Calculated properties

r2SCAN+rVV10 run on ordered Rb0.5K0.5Se [P-62m, hexagonal] finished: electron effective mass in the ab plane = 2.9 m0, me* along c = 0.14 m0
r2SCAN meta-GGA run on PbGeF6 [R-3, rhombohedral] finished: electron effective mass in the ab plane = 0.74 m0, me* along c = 0.86 m0
r2SCAN meta-GGA run on Ba2ScO3F [P4/nmm, tetragonal] finished: electron effective mass in the ab plane = 0.55 m0, me* along c = 1.4 m0
r2SCAN+rVV10 run on Ag5GaBr8 [I-4m2, tetragonal] finished: electron effective mass in the ab plane = 0.43 m0, me* along c = 0.42 m0
r2SCAN+rVV10 run on Ba3P2S8 [P21/c] finished: electron effective mass at 12° from the normal to the ab plane = 0.52 m0, me*[010] = 0.65 m0, electron effective mass at 12° from the a axis = 0.70 m0
r2SCAN+U run on Co5(HPO4)2(PO4)2·4H2O [C2/c] finished: me* along c = 24 m0
r2SCAN meta-GGA run on CuAuF6 [P2_1/c, monoclinic] finished: electron effective mass at 5° from the normal to the ab plane = 0.84 m0, me*[010] = 1.0 m0, electron effective mass at 5° from the a axis = 1.3 m0
r2SCAN meta-GGA run on Li4BiScO6 [C2, monoclinic] finished: CB effective mass me* at 9° from the a* direction = 0.64 m0, me*[010] = 0.67 m0, electron effective mass at 9° from the c axis = 1.2 m0
r2SCAN meta-GGA run on Ag2Mg3F8 [C2/m, monoclinic] finished: CB effective mass me* at 7° from the a* direction = 0.57 m0, conduction-band effective mass normal to that direction = 0.61 m0
r2SCAN meta-GGA run on RbRu2(P2O7)2 [P-1, triclinic] finished: effective mass mn* for electrons 4° away from [11−1] = 3.3 m0, effective mass mn* for electrons 18° away from [1−1−1] = 30 m0
r2SCAN meta-GGA run on Ca7TaSi2N9 [P2_1/m, monoclinic] finished: me*[010] = 0.36 m0, effective mass mn* for electrons 5° away from [10−1] = 0.85 m0, effective mass mn* for electrons 17° away from [101] = 2.6 m0
r2SCAN+rVV10 run on RbRuS2 [C2/c, monoclinic] finished: electron effective mass at 4° from the a axis = 1.4 m0, me*[010] = 5.1 m0, electron effective mass at 4° from the normal to the ab plane = 6.4 m0
r2SCAN+rVV10 run on AgAuI2Cl2 [C2/c] finished: CB effective mass me* at 9° from the a* direction = 0.73 m0, electron effective mass at 9° from the c axis = 1.1 m0, me*[010] = 3.7 m0
r2SCAN+U run on CaNiSbO(PO4)2 [Pnma, orthorhombic] finished: me*[010] = 0.67 m0, me* along c = 18 m0
r2SCAN+U run on Y2Co(SO4)2(TeO3)2 [P-1] finished: electron effective mass along the a axis = 21 m0
r2SCAN+rVV10 run on NaSr2AcTe4 [P2/m, monoclinic] finished: me*[010] = 0.28 m0, me* along [101] = 0.30 m0, me* along [10−1] = 3.5 m0
r2SCAN+rVV10 run on Cs5AuP2 [P63/mmc] finished: electron effective mass in the ab plane = 0.48 m0, me* along c = 0.34 m0
r2SCAN meta-GGA run on CsY(SeO4)2 [P-3] finished: electron effective mass in the ab plane = 0.62 m0, me* along c = 0.73 m0
r2SCAN+rVV10 run on Zn2AsBr [I-42d] finished: electron effective mass in the ab plane = 0.15 m0, me* along c = 0.16 m0
r2SCAN meta-GGA run on Tl3Sr2PaO6 [C2/m, monoclinic] finished: electron effective mass at 6° from the a axis = 0.30 m0, me*[010] = 1.1 m0, electron effective mass at 6° from the normal to the ab plane = 2.6 m0
r2SCAN meta-GGA run on BiScV2O8 [P-3m1, trigonal] finished: electron effective mass in the ab plane = 1.2 m0, me* along c = 32 m0
r2SCAN+rVV10 run on Cd3BeTe4 [I-42m] finished: electron effective mass in the ab plane = 0.13 m0, me* along c = 0.15 m0
r2SCAN+U+rVV10 run on TlFe2PdBr8 [Cm] finished: me*[010] = 0.83 m0, electron effective mass at 4° from the c axis = 3.8 m0, CB effective mass me* at 4° from the a* direction = 31 m0
r2SCAN+rVV10 run on Rb2U3SnS8 [R3m] finished: electron effective mass in the ab plane = 2.2 m0